DFT results

| Crystal | Space group | Method | Remark | Ratio of the best direction's lattice thermal conductivity to the worst's at 300 K by the Boltzmann equation in HSE06 | Lattice thermal conductivity in HSE06 at 300 K in the worst direction [W/(m K)] | Mean lattice thermal conductivity at 300 K by the Boltzmann equation in HSE06 [W/(m K)] |
|---|---|---|---|---|---|---|
| Gd2EuTe4 | P2/m, No. 10 | Boltzmann equation in the hybrid HSE06 | without scattering by spins | 1.74 | 1.72 | 2.47 |